Calculated properties

r2SCAN meta-GGA gives CdSc₂O₄ (P-42m, no. 111) a B0 of 79 GPa.

r2SCAN meta-GGA gives LaGaTe₂ (R-3m, no. 166) a B0 of 30 GPa.

r²SCAN+rVV10 predicts that Rb₂Te₂ (Pbam, no. 55) has a B0 of 17 GPa.

r²SCAN+rVV10 predicts that Ba₂SrSnO (Imma, no. 74) has a B0 of 44 GPa.